Simulation summary

Within r2SCAN meta-GGA, ZrLaBa2O6 (C2/m) is found to have a ρ × λ (worst axis) of 33.1 ×10⁻¹⁶ Ω m² and a transport spin polarization of -100 %.
PbSi2O6 (P42/mnm) was studied in r²SCAN+rVV10, where its B_0 equals 248 GPa.
Within r²SCAN+rVV10, C16H10S2 (P-1) is found to have an effective mass of holes in a direction inclined at 20° to [1−10] of 11 m0, a hole effective mass at 23 degrees from the direction perpendicular to the bc plane of 15 m0 and a hole effective mass at 18 degrees from the direction perpendicular to the ab plane of 21 m0.
Within DFT (PBEsol), D019 GaTi3 (P63/mmc) is found to have a heat of formation of -0.4 eV atom⁻¹.
Ta2TiO6 (C2/m) was studied in HSE06 hybrid DFT, where its magnitude of the largest Ti magnetic moment within atomic spheres equals 1.12 μ_B.
The (010) facet of PdTe4 (Pmna) was studied in RPBE, where its energy of oxygen adsorption with the revised Perdew–Burke–Ernzerhof (RPBE) functional equals 1.895 eV and its ΔE_O* − ΔE_OOH* from RPBE equals -2.46 eV.
Within r²SCAN shifted to the HSE06 gap, PdLaSbO6 (P-31c) is found to have a direct absorption onset at α = 1 μm⁻¹ of 3.69 eV, a calculated onset–gap separation (E_onset − E_gap) of 0.07 eV, a direct absorption onset at α = 10 μm⁻¹ of 3.89 eV, an absorption coefficient at 589 nm from direct transitions of 0.00 per μm and an ideal solar cell efficiency for a 0.5 μm thick absorber with direct absorption only of 0.6 %.
Within r2SCAN meta-GGA, RuNi2ScC (P4/mmm) is found to have an ε_2^inter(3 eV) of 16 and an ε_2^inter(5 eV) of 8.9.
LiNbO3-type ScFeO3 (R3c) was studied in GW (G0W0@r²SCAN), where its calculated electronic band gap equals 3.2 eV.
ZnMg3Te4 (P-43m) was studied in HSE06 hybrid DFT, where its lattice contribution to the a-axis thermal conductivity at 300 K (HSE06 + BTE) equals 11.39 W/(m K), its lattice thermal conductivity κ_b at 300 K from HSE06 BTE calculations equals 11.39 W/(m K), its BTE-predicted c-direction phonon thermal conductivity κ_ph at 300 K in HSE06 equals 11.39 W/(m K), its MFP below which phonons contribute 50% of κ_lat at 300 K (HSE06, BTE) equals 197.4 nm, its isotropic average of κ_l at 300 K in the absence of isotopic disorder (HSE06 Boltzmann transport calculation) equals 11.83 W/(m K) and its 4-phonon scattering normalised by total scattering for heat-transporting modes at 300 K (phonon Boltzmann equation, HSE06 hybrid DFT) equals 16.8 %.
TaRbB2O6 (Pmn21) was studied in r2SCAN meta-GGA, where its nearest-neighbour bond length d(B–O) equals 1.35 Å, its nearest-neighbour bond length d(Ta–O) equals 1.85 Å and its nearest-neighbour bond length d(Rb–O) equals 2.99 Å.
Within HSE06 hybrid DFT, In3Cu12Fe (P4/mmm) is found to have a density of electronic states g(E) within roughly 0.4 eV on either side of the Fermi level of 0.262 states/eV per atom, a spin polarization around the Fermi energy of -16.08 % and a maximum spin magnetic moment on a single atom of 3.097 μ_B.
LiBe2AlO4 (R3m) was studied in r2SCAN meta-GGA, where its net magnetization equals 0.0 μB per atom.
Sc3Te4 (C2/m) was studied in HSE06 hybrid DFT, where its calculated electronic band gap equals 0.0 eV.
Bi4Au5 (I4/mmm) was studied in r2SCAN meta-GGA, where its main component V_zz of the EFG tensor at Bi equals 34.1 ×10²¹ V/m², its asymmetry parameter of the electric field gradient at Bi equals 0.45, its modulus of the bismuth nuclear quadrupole coupling e²Qq/h equals 348 MHz and its highest-frequency Bi NQR line equals 57.1 MHz.
Antimony replacing germanium in BaGeTeO6 (P-6c2) was studied in r²SCAN with HSE06 band edges (remark: further charges may be stable), where its unpaired-spin count for q = +1 equals 0.00 and its unpaired-spin count for q = 0 equals 1.